When Mg$_2$Ni$_4$C(001) surface in I4/mmm (spin polarisation off) is calculated with r2SCAN, the work function Φ is 4.19 eV.